Computed values

According to DFT (r2SCAN), Mg<sub>4</sub>La<sub>5</sub>Al in P4/mmm has a volume of the conventional unit cell of 307.5 Å³, a number of formula units Z of 1 and a volume per atom of 30.75 Å³.
At the PBE+D3(BJ) level, HfSn3Se8 in P-4m2 shows a volume of the conventional unit cell of 311.5 Å³, a number of formula units Z of 1 and a volume per atom of 25.96 Å³.
At the DFT-PBE level, LiBiZr<sub>2</sub>O<sub>6</sub> in P4/mmm shows a volume of the unit cell of 140.7 Å³ and a number of atoms in the cell of 10.
At the DFT (r2SCAN) level, Pd<sub>11</sub>AgSn<sub>2</sub>Te<sub>4</sub> in P4mm shows a unit-cell volume of 347.8 Å³ and a number of formula units Z of 1.
According to DFT (r2SCAN), Cd<sub>3</sub>ZnSeTe<sub>3</sub> in R3m has a cell volume V (hexagonal axes) of 765.2 Å³ and a number of atoms in the cell of 24.
At the DFT-PBE level, hexagonal MnNiGe in P63/mmc shows a unit-cell volume of 75.83 Å³ and a number of atoms in the cell of 6.
At the optB88-vdW level, Li2ZnGe in F-43m shows a unit-cell volume (16 atoms) of 233.1 Å³.
At the r2SCAN+U level, SrCaMn2O6 in P-6m2 shows a unit cell volume of 119.0 Å³ and a number of atoms in the cell of 10.
At the HSE06+D3 level, YSBr in Pmmn shows a volume of the conventional unit cell of 167.7 Å³ and a number of formula units Z of 2.
According to DFT (r2SCAN), Ti<sub>2</sub>Ni<sub>3</sub>Sb<sub>3</sub> in Imm2 has a unit-cell volume of 299.5 Å³ and a number of formula units Z of 2.
At the DFT-PBEsol level, SrTiO<sub>3</sub> in P4mm shows a volume of the unit cell of 59.08 Å³ and a number of atoms in the cell of 5.
According to DFT (r2SCAN), Ta<sub>4</sub>CoSi in I422 has a unit-cell volume (12 atoms) of 188.3 Å³.
According to DFT (r2SCAN), Li<sub>2</sub>MgPdO<sub>3</sub> in Pmm2 has a volume of the conventional unit cell of 74.48 Å³, a number of formula units Z of 1 and a volume per atom of 10.64 Å³.
At the hybrid DFT (HSE06) level, Rb<sub>2</sub>TeBr<sub>3</sub>ClI<sub>2</sub> in Cm shows a volume of the conventional unit cell (18 atoms) of 721.4 Å³.
At the GFN1-xTB (tight binding) level, Ti<sub>2</sub>N in Cmcm (remark: doubtful: it relaxed to a cell whose proportions differ from the given one's by over 8%) shows a unit cell volume of 145.8 Å³, a number of formula units Z of 4 and a volume per atom of 12.15 Å³.
According to OFR2, BaIr in Cmcm has a unit cell volume of 239.7 Å³ and a number of atoms in the cell of 8.